Simulation summary

DFT-HSE06 predicts that α-Bi2O2(SeO3) has a calculated smallest direct band-gap energy E_g,dir of 4.06 eV and a calculated energy gap including spin-orbit interaction of 3.70 eV.
DFT-r2SCAN predicts that Y5Fe2S2 (space group Cmcm) has a formation energy per atom of -0.86 eV atom⁻¹.